First-principles data

* hexagonal Sc3Co2ZnIn3 (space group No. 174): r²SCAN volumetric mass density 6.69 g/cm3, energy above the lowest-energy combination of other phases 36 meV/atom, E_coh 3.73 eV/atom, D(E_F) 0.72 per eV per atom
* monoclinic CrV4O6 (space group No. 12): r²SCAN+U volumetric mass density 5.13 g/cm3, energy above the lowest-energy combination of other phases 19 meV/atom
* cubic lanthanum oxide fluoride (space group No. 216): r²SCAN volumetric mass density 6.09 g/cm3, energy above the lowest-energy combination of other phases 48 meV/atom, E_coh 6.66 eV/atom; vs measured: LaOF (CaF2 type, Fm-3m): density 6 g/cm³ (X-ray density from lattice constants, X-ray diffraction)
* defect chalcopyrite HgAl2Se4 (space group No. 82): r²SCAN+rVV10 volumetric mass density 5.30 g/cm3, energy above the lowest-energy combination of other phases -29 meV/atom, E_coh 3.53 eV/atom; vs measured: HgAl2Se4 (spinel, Fd-3m): density 6.06 g/cm³ (metastable high-pressure phase, X-ray density)
* rhombohedral ScGeSe3 (space group No. 148): r²SCAN+rVV10 volumetric mass density 4.74 g/cm3, energy above the lowest-energy combination of other phases 12 meV/atom, E_coh 4.39 eV/atom
* hexagonal ThSe2 (thorium(IV) selenide) (space group No. 189): rev-vdW-DF2 volumetric mass density 8.55 g/cm3, energy above the lowest-energy combination of other phases -64 meV/atom; vs measured: ThSe2 (orthorhombic, Pnma): density 8.5 g/cm³ (298 K)
* triclinic Mg2Hg4Si3Te11 (space group No. 1): r²SCAN volumetric mass density 5.68 g/cm3, energy above the lowest-energy combination of other phases 65 meV/atom, E_coh 2.48 eV/atom
* rhombohedral ThPa2Hf2P5 (space group No. 166): r²SCAN volumetric mass density 9.62 g/cm3, energy above the lowest-energy combination of other phases 29 meV/atom, E_coh 6.31 eV/atom, D(E_F) 0.71 per eV per atom
* orthorhombic KAuPo (space group No. 51): GGA-PBEsol volumetric mass density 6.82 g/cm3
* Fe3NiAs2 (space group I-42d): r²SCAN volumetric mass density 7.42 g/cm3, energy above the lowest-energy combination of other phases 63 meV/atom, E_coh 4.15 eV/atom, D(E_F) 0.27 per eV per atom
* Li4Ni3AlO8 (space group C2/m): r²SCAN volumetric mass density 4.52 g/cm3, energy above the lowest-energy combination of other phases 13 meV/atom, E_coh 4.81 eV/atom, D(E_F) 0.16 per eV per atom
* cubic Y2PdAg (space group No. 225): r²SCAN volumetric mass density 7.22 g/cm3, energy above the lowest-energy combination of other phases 31 meV/atom, E_coh 4.39 eV/atom, D(E_F) 0.70 per eV per atom
* hcp aluminium: r²SCAN volumetric mass density 2.80 g/cm3, energy above the lowest-energy combination of other phases 39 meV/atom, E_coh 3.55 eV/atom, D(E_F) 0.39 per eV per atom; vs measured: Al (Fm-3m): density 2.7 g/cm³ (cast), cohesive energy 3.25 eV per atom (heat of atomization)
* rhombohedral VSiO3 (space group No. 148): r²SCAN volumetric mass density 4.66 g/cm3, E_coh 6.21 eV/atom
* trigonal RbAu3Te2 (space group No. 164): r²SCAN+rVV10 volumetric mass density 8.07 g/cm3, energy above the lowest-energy combination of other phases 60 meV/atom, E_coh 3.22 eV/atom
* tetragonal CaLaAlO4 (space group No. 107): r²SCAN volumetric mass density 5.30 g/cm3, energy above the lowest-energy combination of other phases 29 meV/atom, E_coh 6.47 eV/atom
* trigonal NaCa2N (space group No. 164): r²SCAN volumetric mass density 1.83 g/cm3, energy above the lowest-energy combination of other phases 5 meV/atom, E_coh 3.18 eV/atom, D(E_F) 0.31 per eV per atom
* cubic CaLi (space group No. 221): GGA-PBEsol volumetric mass density 1.277 g/cm3, avg. NN distance r_NN 3.412 Å, lattice parameter a 3.939 Å, mean distance d_avg of the 8 nearest atoms from the Li site 3.412 Å
* MgSb2I2 (space group R-3m): r²SCAN+rVV10 volumetric mass density 4.88 g/cm3, energy above the lowest-energy combination of other phases 41 meV/atom, E_coh 2.76 eV/atom
* tetragonal Rb2WCl6 (space group No. 139): r²SCAN+rVV10 volumetric mass density 3.88 g/cm3, energy above the lowest-energy combination of other phases -57 meV/atom, E_coh 3.72 eV/atom
* monoclinic RhTeCl (space group No. 12): r²SCAN+rVV10 volumetric mass density 6.33 g/cm3, energy above the lowest-energy combination of other phases -39 meV/atom, E_coh 3.92 eV/atom
* hexagonal Ag3Cu3Sn2 (space group No. 187): GGA-PBEsol volumetric mass density 9.667 g/cm3, avg. NN distance r_NN 2.769 Å, lattice parameter a 5.781 Å, cell length c 4.462 Å, mean distance d_avg of the 12 nearest atoms from the Ag site 2.833 Å
* monoclinic MnGeO2 (space group No. 15): r²SCAN+U volumetric mass density 5.02 g/cm3, energy above the lowest-energy combination of other phases 220 meV/atom
* Sr2ScOsO6 (space group I4/m): r²SCAN volumetric mass density 6.58 g/cm3, energy above the lowest-energy combination of other phases 14 meV/atom, E_coh 6.06 eV/atom